Simulation summary

r2SCAN run on tetragonal SrY3HfN5 (P4/nmm) finished: net moment = 0.00 μB/formula unit
HSE06 run on Bi4MnSi5O18 (Pm) (remark: the magnetic order is undecided) finished: net moment per formula unit = 3.00 μB
r2SCAN run on hexagonal UPtGe (P63mc) finished: total spin moment per formula unit = 0.00 μB
r²SCAN+U run on hexagonal BaMn(CO3)F2 (P63/m) finished: magnetic moment = 0.00 μB/formula unit
r2SCAN run on orthorhombic Sr5Cr4O9 (Cmmm) finished: net magnetic moment = 0.00 μB/formula unit
r2SCAN run on SrLa3Fe (Pm-3m) finished: magnetic moment = 0.00 μB per formula unit
PBE run on rhombohedral ScTiO3 (R-3c) (remark: another spin order may be lower) finished: net magnetic moment = 1.00 μB per formula unit
r²SCAN+rVV10 run on triclinic Cs2Hf8NiBe7HgTe8 (P1) finished: magnetic moment per formula unit = 0.00 μB
r2SCAN run on Ti4Pd5Cu (P4/mmm) finished: net moment = 0.00 μB/formula unit
HSE06 run on orthorhombic LaGaO3 (Pnma) finished: net magnetic moment = 0.00 μB/formula unit
r2SCAN run on monoclinic Cu2CdGeTe3S (Cm) finished: magnetic moment = 0.00 μB/formula unit
PBEsol run on tetragonal SrTiGe (P4/nmm) (remark: doubtful) finished: total magnetic moment per formula unit = 0.13 μ_B
LDA run on orthorhombic Cu24Al7Pb (Imm2) finished: magnetic moment = 0.00 μB/formula unit
r2SCAN run on Cs2CoTi2O6 (C2221) (remark: another spin order may be lower) finished: total spin moment per formula unit = 3.00 μB
r2SCAN run on KSbO3-type Bi3Ru3O11 (remark: the magnetic order is undecided) finished: magnetic moment = 0.64 μB per formula unit
r2SCAN run on calcite-type scandium borate finished: total spin moment = 0.00 μB per formula unit
r2SCAN run on hexagonal LaIr3Ge2 (P6/mmm) finished: total spin moment = 0.00 μB/formula unit
r²SCAN+rVV10 run on CeOBr (P63/mmc) finished: net moment = 0.00 μB/formula unit
r²SCAN+rVV10 run on tetragonal LaOsGe3 (I4mm) finished: net magnetic moment = 0.00 μB/formula unit
rev-vdW-DF2 run on monoclinic LiFeI4 (C2/m) (remark: another spin order may be lower) finished: magnetic moment = 4.30 μB per formula unit
r2SCAN run on hexagonal LaZnPb (P63/mmc) finished: total magnetic moment = 0.00 μB per formula unit
r2SCAN run on half-Heusler LuPtBi finished: total magnetic moment per formula unit = 0.00 μB
r²SCAN+rVV10 run on orthorhombic KBiThS4 (Pmc21) finished: magnetic moment = 0.00 μB/formula unit
r²SCAN+rVV10 run on monoclinic SrCaAg2Bi2 (P21/m) finished: net moment per formula unit = 0.00 μB